First-principles data

Task: estimate the DFT (PBEsol) result for ordered W0.5Mo0.5Si2 (No. 123).
Answer: lowest zone-center optical phonon frequency (negative if imaginary) 163.3 cm-1, coefficient of linear expansion at room temperature averaged over the three principal axes 6.535 ppm/K, linear thermal expansion coefficient perpendicular to the c axis at room temperature 6.220 ppm/K, linear expansion coefficient α_∥c at room temperature 7.167 ppm/K, heat-capacity-weighted average of the mode Grüneisen parameters at room temperature 1.670 and C_p at room temperature 64.50 J/(mol K)